Calculated properties

RbCa2Cl5 in Immm, +3.6% shear strain between [010] and [100] | LDA | lowest optical-branch frequency at the BZ center (negative for an imaginary mode): 50.30 cm-1
barium zinc silicide (Ba<sub>2</sub>ZnSi) in #38 | SevenNet-0 (machine-learned potential) | atomic volume: 34.5 A^3/atom
strontium copper oxide (SrCu<sub>2</sub>O<sub>3</sub>) in #65, at T = 600 K | r²SCAN | median heat-carrier MFP: 8.0 nm | median group velocity of heat-carrying phonons: 3.3 km s⁻¹ | median relaxation time τ of the heat carriers: 2.7 ps
K3Ce2PaS6 in C2/m | r²SCAN+rVV10 | magnitude of the spin contribution to the cerium magnetic moment in the presence of SOC: 1.10 Bohr magnetons | magnitude of the spin contribution to the protactinium magnetic moment in the presence of SOC: 0.99 Bohr magnetons | total spin mag. moment incl. SO coupling: 3.87 μB per formula unit
Cr3Ga in Pm-3n | r²SCAN | 1D u<sub>rms</sub>(Cr) at 298 K: 0.077 Å | 1D u<sub>rms</sub>(Ga) at 298 K: 0.074 Å
TiRh<sub>2</sub>Pt<sub>5</sub> intermetallic in #55 | r²SCAN | ρλ figure of merit along the worst transport axis: 20.3 ×10⁻¹⁶ Ω m²
Sc<sub>2</sub>MgGeP<sub>4</sub> in #4 | r²SCAN+rVV10 | crystal density: 3.13 g/cc | ΔE vs. competing phases: 243 meV atom⁻¹ | E<sub>coh</sub>: 4.37 eV per atom
C<sub>4</sub>H<sub>3</sub>KN<sub>2</sub>O<sub>2</sub>S in #13 | r²SCAN+rVV10 | electron effective mass m*: 8.40 mₑ